Calculated properties

## ScSi₂NbO₈ (I4̄), neutral F at an interstitial site, 48 atoms per supercell
r2SCAN results
total spin moment m_s of the cell: 1 μB
max. atomic spin moment m_s: 0.502 μB

## iron aluminate (Fd3̄m)
B3LYP results
formation energy per atom: -2.9 eV per atom
lab value: formation enthalpy = -1969 kJ/mol (298 K)

## 1T-SnSeS, S vacancy
r²SCAN+rVV10 with HSE06 band edges results
remark: further charges may be stable
zero-phonon line for hole capture in charge state +1: 0.82 eV
reorganization energy for hole capture by the q = +1 defect: 0.52 eV
mean phonon energy of the q → q + 1 hole-capture transition with q = +1: 19 meV
lower limit on the Huang–Rhys factor for hole capture by a center of charge +1: 27.7
classical NMP hole-capture barrier (initial charge state +1): 0.04 eV

## FeRuP4 (P2/m), at 600 K
r2SCAN results
frequency at which the normalised accumulated lattice thermal conductivity reaches 50%: 148 cm-1
frequency at which the normalised accumulated lattice thermal conductivity reaches 90%: 300 cm-1

## Y2Ir3Cu (R-3m)
r2SCAN results
bulk resistivity × MFP, c direction: 12.50 10⁻¹⁶ Ω m²

## BaSrSn (Pnma)
r2SCAN results
Froehlich coupling parameter of the electron polaron: 0.445
binding energy of the electron polaron: 6.1 meV
electron polaron effective mass: 0.31 mₑ
hole–LO-phonon Fröhlich coupling α_h: 0.528
binding energy E_pol of a hole polaron: 7.2 meV
polaron effective mass m_p* (holes): 0.40 mₑ

## ZrS₂I₂ (P1̄)
r²SCAN+rVV10 results
m_e* at 6° from [101̄]: 1.6 mₑ
conduction-band effective mass at 9° to the b direction: 3.6 mₑ
m_e* at 7° from [11̄1]: 12 mₑ

## La₂Mg₃Al (R3̄m)
r2SCAN results
average QTAIM charge of La: 0.88 e
average QTAIM charge of Al: -2.33 e

## amorphous Hf82Mg10La8 oxide
r²SCAN+rVV10 results
remark: a learned potential made the glass
Cahill-Watson-Pohl minimum thermal conductivity at T = 300 K: 0.92 W/(m K)
glass-limit thermal conductivity from Cahill's formula for T ≫ Θ_D: 1.0 W/(m K)
longitudinal sound speed c_L: 4.81 km s⁻¹
transverse sound speed c_T: 2.50 km s⁻¹

## Sc₂Al₃SiGe (P1)
PBEsol results
DOS within ~0.4 eV of E_F: 0.305 states/eV per atom

## Cs₂Te₃ (100) surface (Cmc2₁)
r²SCAN+rVV10 results
E_surf: 0.3 J m⁻²

## Tl₂MnBr₃Cl (Immm)
r²SCAN+U+rVV10 results
Tl 6s PDOS per atom integrated over occupied states: 2.0
band center ε_6s − E_VBM of occupied Tl states: -3.46 eV
Tl 6p PDOS per atom integrated over occupied states: 0.8
Mn 3d PDOS per atom integrated over occupied states: 5.2
band center ε_3d − E_VBM of occupied Mn states: -2.97 eV
Br 4p PDOS per atom integrated over occupied states: 5.5

## BaMoO₃(110)/CdSnP₂(110) interface
r²SCAN+rVV10 results
remark: this method failed a lab check: work of separation
work of separation W_sep: 1.28 J m⁻²

## Mg₂SnGeN₄ (Pmn2₁), Ge vacancy
HSE06 results
transition level ε(+4/+3) measured from the VBM: 0.17 eV
transition level ε(+4/+3) measured down from the CBM: 2.56 eV
transition level ε(+3/+2) measured from the VBM: 0.37 eV
transition level ε(+3/+2) measured down from the CBM: 2.36 eV
transition level ε(+2/+1) measured from the VBM: 1.37 eV
transition level ε(+2/+1) measured down from the CBM: 1.36 eV

## Mg₃Te₂Se (Cc)
r²SCAN and r²SCAN+rVV10 results
largest linear electro-optic coefficient: 0.99 pm/V
maximum electro-optic figure of merit n³r: 10.4 pm/V
maximum electro-optic figure of merit n³r/ε (ε along the field): 1.46 pm/V

## Ti₆CrWFe₄ (I4/mmm)
PBEsol results
formation energy per atom: -0.3 eV per atom

## Ba2HfSe2S2 (I4/mmm), Tb on Ba's site
r²SCAN+rVV10 with HSE06 band edges results
remark: 4f levels left out
transition level ε(+1/0) measured from the VBM: 1.40 eV
donor ionization energy (+1/0): 0.01 eV

## Ti₃Fe₂Cu (P4/mmm)
r²SCAN+SOC results
m_L(Cu) with spins along the c direction: 0.001 μB
orbital moment per Cu atom (M ∥ a): 0.003 μB

## Sc5As2S (Pnma)
r2SCAN results
remark: metallic, and in good metals electrons carry most of the heat
K/μ: 1.81
compressional wave velocity: 6.10 km s⁻¹
transverse sound velocity: 3.44 km s⁻¹
average sound speed v_avg: 3.82 km s⁻¹
Debye temp.: 427 K
minimum lattice thermal conductivity: 1.0 W/(m K)

## amorphous Ti51Si35Ta14 oxide
r²SCAN+rVV10 results
remark: a learned potential made the glass; this method failed its lab check; its conductivities tend to be low
thermal conductivity at 600 K from Allen-Feldman theory: 0.969 W/(m K)

## A-site-ordered spinel CuGaCr₄S₈
r2SCAN results
magnetic moment per atom: 0.0 Bohr magnetons per atom

## alpha-lithium orthoborate, B vacancy
r²SCAN with HSE06 band edges results
transition level ε(+2/+1) measured from the VBM: 0.35 eV
transition level ε(+2/+1) measured down from the CBM: 6.92 eV
transition level ε(+1/0) measured from the VBM: 2.12 eV
donor ionization energy (+1/0): 5.15 eV
acceptor ionization energy (0/−1): 2.72 eV
transition level ε(0/−1) measured down from the CBM: 4.55 eV

## PtZrF₆ (R3̄)
SevenNet-0 (machine-learned potential) results
remark: doubtful: it relaxed to a cell whose proportions differ from the given one's by over 8%
wavenumber of the lowest-lying optical phonon at the Brillouin zone centre (negative if imaginary): 58.10 cm-1

## NaLi2AuI4 (I-42m)
PBEsol results
C13: 16.50 GPa
C33: 19.57 GPa
C44: 5.77 GPa
Poisson's ratio from the Hill-averaged bulk and shear moduli: 0.406
longitudinal acoustic velocity (polycrystalline average): 2.243 km s⁻¹
transverse acoustic velocity v_T in polycrystalline form: 0.891 km s⁻¹